| crystal | space group | functional | result |
|---|---|---|---|
| InSc2N3 | Pmmm, #47 | r²SCAN | unit cell volume 141.8 Å³; number of formula units Z 2 |
| Sn2AgYS4 | P2/m, #10 | PET-OMat-S (machine-learned potential) | cell volume V 187.0 Å³; number of atoms in the cell 8 |
| LiPd2In | Fm-3m | HSE06 | conventional cell volume 250.5 Å³; number of formula units Z 4 |
| Ni2KS2 | I4/mmm, #139 | SevenNet-l3i5 (machine-learned potential) | unit cell volume 184.9 Å³; number of atoms in the cell 10; volume per atom 18.49 Å³ |
| Al2CuPN4 | I-42m, #121 | r2SCANh | conventional cell volume 158.4 Å³; number of atoms in the cell 16; volume per atom 9.900 Å³ |
| Ga3Co2Zr3 | Cmcm, #63 | r²SCAN | cell volume 534.7 Å³; number of formula units Z 4 |
| spinel Mg2GeO4 | - | r2SCAN+D3(BJ) | unit-cell volume 553.4 Å³; number of formula units Z 8 |
| Pd3IrSi4 | Pm, #6 | GGA-PBE | unit cell volume 119.2 Å³; number of atoms in the cell 8; volume per atom 14.90 Å³ |
| NpCuLiS3 | Cmcm, #63 | r²SCAN | cell volume V 485.3 Å³; number of atoms in the cell 24 |
| Ta2B | I4/mcm, #140 | GGA-PBEsol | unit cell volume (Z = 4) 160.6 Å³ |
| Bi2Sn2Te5 | Cm, #8 | LDA | unit cell volume (18 atoms) 596.6 Å³; volume per atom 33.14 Å³ |
| Ga2AlP3HCl | C2/m | r2SCAN+rVV10 | volume of the unit cell (96 atoms) 1929 Å³ |
| Sn4NiCu | R-3m, #166 | AM05 | unit cell volume (hexagonal axes) 373.0 Å³; number of atoms in the cell 18 |
| Ta2O5 | Cmmm, #65 | LDA | conventional cell volume (14 atoms) 187.8 Å³ |
| PdPtSe2 | P21/c | r²SCAN | cell volume (48 atoms) 963.8 Å³; volume per atom 20.08 Å³ |
| Cu3Mg4Sb4 | P-43m, #215 | r²SCAN | volume of the unit cell (11 atoms) 229.7 Å³ |
| NiIrGeSi | Pmn21, #31 | LDA | volume of the conventional unit cell (8 atoms) 108.6 Å³ |
| WSn2O5 | P21/c, #14 | r²SCAN | cell volume V 1094 Å³; number of formula units Z 8 |
| TiO2 | Pnma, #62 | r²SCAN | unit cell volume (Z = 8) 280.6 Å³; volume per atom 11.69 Å³ |
| V6Ti2C4As3P | Cm, #8 | r²SCAN | volume of the conventional unit cell 381.6 Å³; number of atoms in the cell 32 |
| WSe3 | Pm-3m, #221 | GGA-PBEsol | volume of the conventional unit cell (4 atoms) 116.8 Å³ |
| GaCdAgTe2Se | Cc, #9 | MACE-MPA-0 (machine-learned potential) | unit-cell volume (24 atoms) 750.3 Å³; volume per atom 31.26 Å³ |
| Sn2CdSe3 | P-3m1, #164 | GGA-PBEsol | unit cell volume 149.6 Å³; number of atoms in the cell 6; volume per atom 24.94 Å³ |
| Sr2Ca3Pd2 | P-1 | GGA-PBEsol | unit cell volume (Z = 1) 217.3 Å³ |